DFT results

monoclinic Ca3Rh2As4 in C2/m, #12 was studied in r²SCAN, where its unit cell volume (18 atoms) equals 374.6 Å³ and its volume per atom equals 20.81 Å³. Gd2Sn2O7 in Fd-3m was studied in r²SCAN, where its unit cell volume (88 atoms) equals 1152 Å³. Ni4GaSi7 in Cm was studied in r²SCAN, where its unit cell volume (24 atoms) equals 307.0 Å³. Within GGA-PBE, TlVCSn in P3m1 is found to have a unit cell volume (4 atoms) of 83.17 Å³. Within rev-vdW-DF2, GeOF2 in C2/c is found to have a unit cell volume of 173.6 Å³, a number of atoms in the cell of 16 and a volume per atom of 10.85 Å³. Within SevenNet-l3i5 (machine-learned potential), Mg3Nb2O8 in R-3m is found to have a unit cell volume (hexagonal axes, 39 atoms) of 484.6 Å³ and a volume per atom of 12.43 Å³. Within PBE+D3(BJ), tetragonal BiOI in P4/nmm is found to have a unit cell volume of 146.0 Å³ and a number of formula units Z of 2. Within r²SCAN, orthorhombic Zr3Au4Zn4 in Immm, #71 is found to have a unit cell volume of 383.9 Å³, a number of atoms in the cell of 22 and a volume per atom of 17.45 Å³. Within r²SCAN, cubic TlIn2Se4 in Fd-3m, #227 is found to have a unit cell volume (Z = 8) of 1624 Å³. cubic Zr4Ni2N in Fd-3m, #227 was studied in r²SCAN, where its unit cell volume (112 atoms) equals 1809 Å³. Within GGA-PBEsol, MoBr3 in Pm-3m (remark: not the ground state; doubtful) is found to have a unit cell volume of 135.2 Å³ and a number of atoms in the cell of 4. Nb2InC MAX phase in P63/mmc was studied in MACE-MPA-0 (machine-learned potential), where its unit cell volume (8 atoms) equals 130.1 Å³. Within PET-OMAD-S (machine-learned potential), NaCl-type KBr is found to have a unit cell volume of 280.9 Å³, a number of formula units Z of 4 and a volume per atom of 35.11 Å³. Within LDA, hexagonal V3Nb3Ge2Si in P-62m, #189 (remark: doubtful) is found to have a unit cell volume (Z = 1) of 131.8 Å³. monoclinic ordered Sb2S0.5Te2.5 in C2/m, #12 was studied in HSE06+D3, where its unit cell volume equals 616.8 Å³ and its number of atoms in the cell equals 20. rhombohedral V7Fe6 in R-3m, #166 was studied in PET-OMat-S (machine-learned potential), where its unit cell volume (hexagonal axes) equals 474.1 Å³ and its number of atoms in the cell equals 39. cubic Nb in Fd-3m, #227 was studied in r2SCAN+SOC, where its unit cell volume equals 449.9 Å³ and its number of atoms in the cell equals 24. Within r²SCAN, triclinic Y8TcSi7O28 in P1, #1 is found to have a unit cell volume (Z = 1) of 576.8 Å³ and a volume per atom of 13.11 Å³. Within GGA-PBEsol, orthorhombic SrCaMg4Ga2Sn2 in Amm2, #38 is found to have a unit cell volume of 494.4 Å³, a number of formula units Z of 2 and a volume per atom of 24.72 Å³. trigonal Ga2AlB3N6 in P3m1, #156 was studied in rev-vdW-DF2, where its unit cell volume (12 atoms) equals 119.8 Å³. tetragonal BaRh2Ge2 in I4/mmm, #139 was studied in WC, where its unit cell volume equals 205.9 Å³ and its number of atoms in the cell equals 10. orthorhombic KAg3Cl6 in Cmmm, #65 was studied in r2SCAN+rVV10, where its unit cell volume (20 atoms) equals 501.6 Å³. Within r²SCAN, ThPdSn in F-43m is found to have a unit cell volume (Z = 4) of 311.5 Å³ and a volume per atom of 25.96 Å³. Within PET-MAD-S 1.6 (machine-learned potential), monoclinic V2Re2Mo3 in C2/m, #12 is found to have a unit cell volume (14 atoms) of 205.3 Å³.